Q: What does WC give for the (110) face of Nb-Au compound NbAu4 in No. 87 (t_film = 13.5 Å) (remark: doubtful: it includes the strain energy of another functional's geometry)?
A: The surface energy is 1.5 J/m2.

Q: What does r²SCAN give for the 237Np Mössbauer effect in rubidium chromium neptunium sulfide Rb2Cr2NpS6 in No. 12?
A: The isomer shift against NpAl2 (Np) is -5 mm/s.

Task: estimate the r²SCAN result for the rubidium lithium copper fluoride RbLiCuF6 in No. 74.
Answer: electron mass (along a) 0.71 m_e, electron mass (along b) 2.0 m_e and electron mass (along c) 3.8 m_e

Task: estimate the r²SCAN result for LiAl2Cr3O6(CO3)2 in R-3.
Answer: volume 9 Å³/atom